- Sc2MgO (space group P63/mmc): DFT-r2SCAN unit-cell volume 139.1 Å³, number of formula units Z 2
- CdZn₂Se₃ (space group Imm2): vdW-DF3-opt2 cell volume V 296.4 Å³, number of formula units Z 2
- Lu₂FeCoC₂ (space group Pmmm): DFT-PBEsol conventional cell volume (6 atoms) 82.92 Å³
- CuAu-ordered silver indium disulfide: PBEsol+D3(BJ) unit cell volume (4 atoms) 92.31 Å³, volume per atom 23.08 Å³
- wurtz-stannite CZSiS: PBEsol+D3 volume of the conventional unit cell 279.8 Å³, number of atoms in the cell 16
- CaPtSn₂Si (space group I4mm): HISS unit cell volume (10 atoms) 222.6 Å³
- YCu2 (space group P6/mmm): DFT-PBE conventional cell volume 55.71 Å³, number of atoms in the cell 3
- Hf₂Co (space group I4/mcm): PET-OMat-S (machine-learned potential) volume of the unit cell (12 atoms) 215.4 Å³
- ordered Hf₀.₅Zr₀.₅Ir (space group Cmcm): DFT-r2SCAN cell volume V (16 atoms) 288.8 Å³, volume per atom 18.05 Å³
- GeMoO₂ (space group R3̄m): DFT-r2SCAN unit-cell volume (hexagonal axes) 141.0 Å³, number of formula units Z 3
- RhNi₃ (space group I4/mmm): DFT-PBEsol unit cell volume 90.39 Å³, number of formula units Z 2, volume per atom 11.30 Å³
- BeZn₂TeSe₂ (space group Cm): PET-OMAD-S+D3(BJ) (machine-learned potential) conventional cell volume (Z = 4) 516.9 Å³, volume per atom 21.54 Å³
- CsInS₂ (space group I4̄2d): DFT-PBEsol volume of the conventional unit cell 502.6 Å³, number of atoms in the cell 16, volume per atom 31.41 Å³
- MgNi2-type ZrFe₂: DFT-r2SCAN unit cell volume 359.5 Å³, number of formula units Z 8
- Ba₂ZrTiO₆ (space group Amm2): DFT-PBE cell volume V 282.8 Å³, number of formula units Z 2
- VWRhAg (space group Pmmm): DFT-r2SCAN conventional cell volume (4 atoms) 58.71 Å³